Calculated properties

At the r²SCAN+rVV10 level, Ru1 S1 Te1 (Pnma, #62) shows a unit cell volume (Z = 4) of 241.2 Å³.
At the MACE-MPA-0 (machine-learned potential) level, Al4 Co1 Pt1 Rh2 (R-3m, #166) shows a unit cell volume (hexagonal axes, Z = 3) of 320.8 Å³.
At the DFT-LDA level, Bi1 Sb1 Se2 Te1 (P2/m, #10) shows a unit cell volume of 287.9 Å³, a number of formula units Z of 2 and a volume per atom of 28.79 Å³.
According to r²SCAN+rVV10, Ir1 O4 Sn1 (Pmmm, #47) has a unit cell volume of 405.4 Å³, a number of formula units Z of 6 and a volume per atom of 11.26 Å³.
According to PET-OMAD-S (machine-learned potential), Be2 Ge2 Nb1 Y1 (P-3m1, #164) has a unit cell volume of 91.12 Å³ and a number of atoms in the cell of 6.
At the r2SCAN meta-GGA level, Fe5 Hf1 S6 (P-31m, #162) (remark: not the ground state) shows a unit cell volume (12 atoms) of 169.2 Å³.
At the r2SCAN meta-GGA level, MnTaGaC (P-3m1) shows a unit cell volume of 102.9 Å³ and a number of atoms in the cell of 8.
According to r2SCAN meta-GGA, Br2 Cl1 Na1 O2 (C2, #5) has a unit cell volume (12 atoms) of 319.2 Å³.
At the optB88-vdW level, B1 BaTe shows a unit cell volume of 347.4 Å³ and a number of atoms in the cell of 8.
According to r2SCAN meta-GGA, C1 Sb2 Zr2 (R-3m, #166) has a unit cell volume (hexagonal axes) of 333.8 Å³, a number of atoms in the cell of 15 and a volume per atom of 22.25 Å³.
At the r²SCAN+rVV10 level, K3Cu3As2 (R-3m) shows a unit cell volume (hexagonal axes) of 571.7 Å³ and a number of atoms in the cell of 24.
According to CHGNet 0.3.0 (machine-learned potential), Ta3BiN4O4 (Cm) has a unit cell volume (24 atoms) of 351.4 Å³.